| Formula | Theory | Spacing [Å] |
|---|---|---|
| chromium(110) coating on yttrium fluoride (111) (β-YF3 structure) | r²SCAN+rVV10 | 1.89 |